[HSE06] ferroelectric orthorhombic hafnia, scandium-for-hafnium substitution adjacent to the oxygen vacancy (remark: shallow levels aren't counted): max. stable charge state = 2 e, lowest stable charge state = -3 e